Simulation summary

MgSc2Sn in P4/mmm, no. 123, neutral v_{Mg}, 32-atom cell, chemical potentials of the pure elements; PBEsol; formation energy: 1.1 eV
BaPdRhO6 in P312, no. 149; r2SCAN; average vibrational frequency of the barium atoms: 87 1/cm; average vibrational frequency of the palladium atoms: 250 1/cm; average vibrational frequency of the rhodium atoms: 260 1/cm; average vibrational frequency of the oxygen atoms: 426 1/cm
LiBa2ReN4 in P21/m; HSE06; computed VBM–CBM gap: 2.8 eV
LaZnPO in P4/nmm, no. 129, temperature: 600 K; r2SCAN; 3rd-order/2nd-order force ratio in percent for thermal displacements with classical statistics: 24; four-phonon scattering as a percentage of all scattering of heat-carrying phonons: 12; Wigner coherence term as a percentage of total κL: 5
Sr3ZnPdO6 in R-3c, no. 167, v_{O}; r2SCAN with HSE06 band edges; full width at half maximum of the emission band at 300 K for electron capture at charge +1: 0.56 eV
RbC8 in Fddd; HSE06 + spin-orbit coupling; number density of carriers of each sign without doping at 300 K: 3.1e+21 per cm³; number density of carriers of each sign without doping at 600 K: 3.2e+21 per cm³; number density of carriers of each sign without doping at 900 K: 3.2e+21 per cm³
Mg2Hg2ZnS5 in Cm; HSE06; computed largest Eg near the Fermi energy: 2.136 eV; computed E_gap (HOMO-LUMO): 2.136 eV
PdAgZn5 in Imma, no. 74; r2SCAN; Pd 4d contribution to N(EF) in states per eV per Pd atom: 0.14; Ag 4d contribution to N(EF) in states per eV per Ag atom: 0.036; Zn 3d contribution to N(EF) in states per eV per Zn atom: 0.005
Fe7Rh4Ga in P-3m1, no. 164, double counting: fixed, bands: pbesol, kelvin: 600; PBEsol+DMFT at 600 K with a fixed double counting, paramagnetic; gap in the paramagnetic DMFT spectral function: 0.0 eV; maximum single-axis long-lived local moment of the paramagnetic phase from DMFT: 2.76 μ_B; maximum root-mean-square z component of the instantaneous local moment in DMFT: 2.93 μ_B
Sr3Bi2 in R-3, no. 148; r2SCAN + spin-orbit coupling (remark: The undoped crystal's own electrons and holes change the coefficient by 10 μV/K or more up to 10¹⁸ per cm³ at 300 K, up to 10¹⁹ at 600 K and up to 10¹⁹ at 900 K, and the second set's often at heavier doping and lower temperature too. Those values hang on the gap, and on giving electrons and holes the same relaxation time. r2SCAN usually makes a gap too narrow. HSE06 gives these bands a gap of 0.25 eV); intrinsic S at T = 300 K (DOS scattering model): 11 μV/K; intrinsic S at T = 600 K (DOS scattering model): 56 μV/K; intrinsic S at T = 900 K (DOS scattering model): 85 μV/K
Sr2Au5Al in I4mm, no. 107; r2SCAN; imaginary part of the interband dielectric function at 0.5 eV: 51; imaginary part of the interband dielectric function at 0.75 eV: 34; imaginary part of the interband dielectric function at 1 eV: 25; imaginary part of the interband dielectric function at 1.25 eV: 23; imaginary part of the interband dielectric function at 1.5 eV: 18; imaginary part of the interband dielectric function at 2 eV: 21
stannite-type Cu2HgSnTe4; PBEsol; lowest optical-branch frequency at the BZ center (negative for an imaginary mode): 36.17 1/cm
YScTeS in R3m, no. 160; r2SCAN; number of electrons in occupied 4d states per Y atom: 2.3; number of electrons in occupied 3d states per Sc atom: 2.0; normalized first moment of the occupied Sc 3d projected density of states about EF: -2.75 eV; number of electrons in occupied 5s states per Te atom: 1.7; normalized first moment of the occupied Te 5s projected density of states about EF: -12.48 eV; number of electrons in occupied 5p states per Te atom: 4.6
Hg2ZnTe3 in Cc, no. 9; HSE06 + spin-orbit coupling; thermoelectric power of the undoped crystal at 300 K: -509 μV/K; thermoelectric power of the undoped crystal at 600 K: -248 μV/K; thermoelectric power of the undoped crystal at 900 K: -165 μV/K
CaIrGaMg in R3m, no. 160; r2SCAN; density of states within about 0.2 eV of the Fermi energy: 0.601 states/eV per atom; Fermi velocity averaged over the Fermi surface: 4.421 10⁵ m/s; intraband plasma frequency ωp (isotropic average): 4.462 eV; intraband plasma frequency ωp (E ∥ ab): 5.178 eV; ħω_p,c: 2.468 eV; direction-averaged ρλ: 14.44 10⁻¹⁶ Ω m²
CoInTiSe3 in P21/m, no. 11; HSE06; computed Eg^dir: 1.02 eV